Calculated properties

PBEsol+DMFT gives Ca2ZnNi2 [Immm] (-0.8% biaxial strain in the (100) plane) an electronic heat capacity coefficient γ of 7.380 mJ/(mol K²).

r2SCAN gives As2 Cu1 Gd1 [No. 129] an energy above hull of 0.0 meV/atom, a cohesive energy of 4.33 eV/atom, a states at Fermi level of 0.22 per eV per atom, an unenhanced Sommerfeld coefficient of 2.04 mJ/(mol K²) and a density of 8.09 g/cm³.

r2SCAN gives Fe3 O12 Ru1 Sr4 [No. 123] an energy above hull of 5 meV/atom, a cohesive energy of 5.33 eV/atom, a states at Fermi level of 0.03 per eV per atom, an unenhanced Sommerfeld coefficient of 1.4 mJ/(mol K²) and a density of 5.78 g/cm³.

r2SCAN gives Ca1 H6 K1 N3 [No. 14] an isochoric heat capacity (50 K) of 34 J/(mol K), an isochoric heat capacity (100 K) of 78 J/(mol K), an isochoric heat capacity (200 K) of 136 J/(mol K), an isochoric heat capacity (298 K) of 164 J/(mol K), an isochoric heat capacity (600 K) of 199 J/(mol K) and an isochoric heat capacity (1000 K) of 221 J/(mol K).

r2SCAN+rVV10 gives Pb1 Pu1 Se4 Tl2 [No. 10] an energy above hull of 14 meV/atom, a cohesive energy of 3.74 eV/atom, a states at Fermi level of 0.16 per eV per atom, an unenhanced Sommerfeld coefficient of 3.04 mJ/(mol K²) and a density of 8.21 g/cm³.

PBEsol+DMFT predicts that VSSe [Cm] has an electronic heat capacity coefficient γ of 12.789 mJ/(mol K²).

r2SCAN predicts that YRh2Ga2 [P4/nmm] has an energy above hull of 10 meV/atom, a cohesive energy of 5.01 eV/atom, a states at Fermi level of 0.46 per eV per atom, an unenhanced Sommerfeld coefficient of 5.40 mJ/(mol K²) and a density of 8.13 g/cm³.

r2SCAN predicts that ZrNi6Si4 [P-6m2] has an energy above hull of 1 meV/atom, a cohesive energy of 5.42 eV/atom, a states at Fermi level of 0.70 per eV per atom, an unenhanced Sommerfeld coefficient of 18.3 mJ/(mol K²) and a density of 6.97 g/cm³.

r2SCAN+rVV10, harmonic, at constant volume gives Cu1 Gd1 Li1 Te4 [No. 25] a harmonic heat capacity at 298 K by r2SCAN of 166.6 J/(mol K).

r2SCAN predicts that Ge4 Pt2 Sr3 [No. 12] has an energy above hull of 17 meV/atom, a cohesive energy of 4.45 eV/atom, a states at Fermi level of 0.31 per eV per atom, an unenhanced Sommerfeld coefficient of 6.48 mJ/(mol K²), a density of 7.08 g/cm³ and a formation energy with spin-orbit coupling of -0.853 eV/atom.

r2SCAN gives La1 N1 Rh2 Si2 [No. 139] an energy above hull of 0.0 meV/atom, a cohesive energy of 6.09 eV/atom, a states at Fermi level of 0.34 per eV per atom, an unenhanced Sommerfeld coefficient of 4.80 mJ/(mol K²) and a density of 7.24 g/cm³.

r2SCAN gives Zr4AlC2Sb [P-6m2] an energy above hull of 64 meV/atom, a cohesive energy of 6.33 eV/atom, a states at Fermi level of 0.33 per eV per atom, an unenhanced Sommerfeld coefficient of 6.16 mJ/(mol K²), a density of 6.31 g/cm³ and a formation energy with spin-orbit coupling of -0.815 eV/atom.